Calculated properties

S₂Sc₃Se [Cmcm]; r²SCAN; mean Se–neighbor distance (6 nearest neighbors) 2.722 Å